DFT results

Calculations on Al4SbP3 (P21) with PET-OMAD-S+D3(BJ) (machine-learned potential) yield a heat of formation of -0.3 eV per atom.

Calculations on an O self-interstitial in xenotime-type scandium arsenate with r2SCAN with HSE06 band edges (remark: further charges may be stable) yield an unpaired electron number in the q = +3 state of 1, an unpaired electron number in the q = +2 state of 2, an unpaired electron number in the q = +1 state of 1, an unpaired electron number in the q = 0 state of 0.00 and an unpaired electron number in the q = -2 state of 0.00.

With HSE06, we obtain for Al/Si junction, Al(001) on Si(001), with substitutional As on the Si site at the interface (areal density 1.69 × 10¹⁴ cm⁻²) (remark: a lone dopant may differ; an idealized interface; the same calculation in r2SCAN failed its lab check) an n-SBH shift relative to the undoped interface of -0.14 eV.

With r2SCAN, we obtain for orthorhombic OsRu$_{2}$W (Pmmn, #59) a bulk modulus B of 353 GPa.